1. Ti₄PaS₈ in R3̄m, no. 166: DFT (r2SCAN) distance to the convex hull 3 meV per atom, crystal binding energy relative to isolated atoms 5.45 eV/atom, density of states at the Fermi level 0.39 per eV per atom, bare Sommerfeld coefficient 12.0 mJ/(mol K²), density 4.33 g/cc, DFT+SOC formation energy -1.706 eV/atom
2. Ru₂LaGe₂ in I4/mmm, no. 139: PBEsol+DMFT electronic specific-heat coefficient γ 5.445 mJ/(mol K²)
3. Pt₄Mg₈B in Fd3̄m, no. 227: DFT (r2SCAN) CV at 50 K 87 J/(mol K), CV at 100 K 181 J/(mol K), CV at 200 K 265 J/(mol K), CV at 298 K 294 J/(mol K), CV at 600 K 316 J/(mol K), CV at 1000 K 321 J/(mol K)
4. UPdBa₂S₅ in Cmc2₁, no. 36: r²SCAN+rVV10 distance to the convex hull 72 meV per atom, crystal binding energy relative to isolated atoms 5.12 eV/atom, density of states at the Fermi level 0.44 per eV per atom, bare Sommerfeld coefficient 9.36 mJ/(mol K²), density 5.65 g/cc, DFT+SOC formation energy -1.766 eV/atom
5. Mo₃W₄ in I4/mmm, no. 139: DFT (r2SCAN) distance to the convex hull 6 meV per atom, crystal binding energy relative to isolated atoms 6.97 eV/atom, density of states at the Fermi level 0.48 per eV per atom, bare Sommerfeld coefficient 7.98 mJ/(mol K²), density 15.35 g/cc, DFT+SOC formation energy 0.008 eV/atom
6. NiNb(110) in P4/mmm, no. 123, thickness t = 3.8 Å: PBEsol+DMFT electronic specific-heat coefficient γ 6.864 mJ/(mol K²)
7. Ba2TeO5 in Pnma, element: Te: r²SCAN+rVV10, harmonic, at constant volume r2SCAN harmonic phonon heat capacity at 298 K 160.8 J/(mol K)
8. Bi₂SrSe₄ in R3̄m, no. 166: r²SCAN+rVV10 CV at 50 K 86.8 J/(mol K), CV at 100 K 140.7 J/(mol K), CV at 200 K 165.2 J/(mol K), CV at 298 K 170.1 J/(mol K), CV at 600 K 173.6 J/(mol K), CV at 1000 K 174.3 J/(mol K)
9. FeMnNbSc in P4₂/mmc, no. 131, biaxial ε∥ = +4.5%, (001) plane: PBEsol+DMFT electronic specific-heat coefficient γ 22.328 mJ/(mol K²)
10. PtRu₃V₂ in I4₁/amd, no. 141: DFT (r2SCAN) distance to the convex hull 124 meV per atom, crystal binding energy relative to isolated atoms 5.88 eV/atom, density of states at the Fermi level 1.16 per eV per atom, bare Sommerfeld coefficient 16.38 mJ/(mol K²), density 12.11 g/cc, DFT+SOC formation energy -0.234 eV/atom
11. C in Fmmm: r²SCAN+rVV10 distance to the convex hull 0.0 meV per atom, crystal binding energy relative to isolated atoms 7.71 eV/atom, density of states at the Fermi level 0.008 per eV per atom, bare Sommerfeld coefficient 0.019 mJ/(mol K²), density 2.27 g/cc [observed: C (diamond, Fd-3m): cohesive energy = 711 kJ/mol (0 K); C (graphite, P63/mmc): Sommerfeld coefficient = 0.0138 mJ/(mol K²) (single crystal, natural crystal, measured down to 0.4 K, low-temperature calorimetry), density = 2.25 g/cm³ (fibre)]
12. UCa₂Tl₃Se₆ in C2/m, no. 12: r²SCAN+rVV10 50 K vibrational entropy 112 J/(mol K), 100 K vibrational entropy 247 J/(mol K), 200 K vibrational entropy 430 J/(mol K), 298 K vibrational entropy 544 J/(mol K), 600 K vibrational entropy 750 J/(mol K), 1000 K vibrational entropy 902 J/(mol K)
13. InRh₅Mg₂B₂ in P4/mbm, no. 127: DFT (r2SCAN) distance to the convex hull 0.0 meV per atom, crystal binding energy relative to isolated atoms 5.16 eV/atom, density of states at the Fermi level 0.27 per eV per atom, bare Sommerfeld coefficient 6.4 mJ/(mol K²), density 8.62 g/cc
14. Cr₄Li₃K₈O₁₆ in P1, no. 1: r²SCAN+U distance to the convex hull 39 meV per atom, density of states at the Fermi level 0.29 per eV per atom, bare Sommerfeld coefficient 21.1 mJ/(mol K²), density 2.70 g/cc
15. Ni₅O₈ in C2/m, no. 12: r²SCAN+U 50 K vibrational entropy 5 J/(mol K), 100 K vibrational entropy 30 J/(mol K), 200 K vibrational entropy 104 J/(mol K), 298 K vibrational entropy 182 J/(mol K), 600 K vibrational entropy 367 J/(mol K), 1000 K vibrational entropy 521 J/(mol K)
16. Ga₈PdNi₃ in Pm3̄m, no. 221: PBEsol+DMFT electronic specific-heat coefficient γ 11.44 mJ/(mol K²)
17. Sn₄AuSeS₂ in P2/m, no. 10: DFT (r2SCAN) distance to the convex hull 113 meV per atom, crystal binding energy relative to isolated atoms 3.39 eV/atom, density of states at the Fermi level 0.29 per eV per atom, bare Sommerfeld coefficient 5.44 mJ/(mol K²), density 6.97 g/cc, DFT+SOC formation energy -0.272 eV/atom
18. Zn₄Sr₃Ge₄ in Immm, no. 71: DFT (r2SCAN) distance to the convex hull 6 meV per atom, crystal binding energy relative to isolated atoms 2.96 eV/atom, density of states at the Fermi level 0.26 per eV per atom, bare Sommerfeld coefficient 6.8 mJ/(mol K²), density 5.50 g/cc
19. PdAu₃ in I4/mmm, no. 139: PBEsol+DMFT electronic specific-heat coefficient γ 2.732 mJ/(mol K²)
20. Pt₆NbY in P4/mmm, no. 123: DFT (r2SCAN) distance to the convex hull 0.0 meV per atom, crystal binding energy relative to isolated atoms 6.47 eV/atom, density of states at the Fermi level 0.17 per eV per atom, bare Sommerfeld coefficient 3.12 mJ/(mol K²), density 17.08 g/cc, DFT+SOC formation energy -0.860 eV/atom
21. CrTaGe in P6̄2m, no. 189: DFT (r2SCAN) distance to the convex hull 12 meV per atom, crystal binding energy relative to isolated atoms 5.32 eV/atom, density of states at the Fermi level 0.59 per eV per atom, bare Sommerfeld coefficient 4.20 mJ/(mol K²), density 11.11 g/cc, DFT+SOC formation energy -0.215 eV/atom
22. Zn₅Er in P6₃/mmc, no. 194: DFT (r2SCAN) distance to the convex hull 12 meV per atom, density of states at the Fermi level 0.25 per eV per atom, bare Sommerfeld coefficient 3.48 mJ/(mol K²), density 8.36 g/cc
23. Ca2Cu2Sn3 in C2/m: DFT (r2SCAN) distance to the convex hull 125 meV per atom, crystal binding energy relative to isolated atoms 3.44 eV/atom, density of states at the Fermi level 0.48 per eV per atom, bare Sommerfeld coefficient 7.84 mJ/(mol K²), density 5.86 g/cc, DFT+SOC formation energy -0.332 eV/atom
24. Mg3FePd12 in P4/mmm: DFT (r2SCAN) distance to the convex hull 11 meV per atom, crystal binding energy relative to isolated atoms 4.07 eV/atom, density of states at the Fermi level 0.93 per eV per atom, bare Sommerfeld coefficient 35.0 mJ/(mol K²), density 9.74 g/cc